[r²SCAN] Th4CaGe5 [I4/m, No. 87]: magnetic moment = 0.00 μB/formula unit
[r²SCAN] Co5Mn [P-3m1, No. 164]: magnetic moment = 12.85 μB/formula unit
[r²SCAN] YAg4Si2 [Cmmm]: magnetic moment per formula unit = 0.00 μB
[r²SCAN] NiCr3V4 [Pmmm, No. 47]: total spin moment per formula unit = 0.41 μB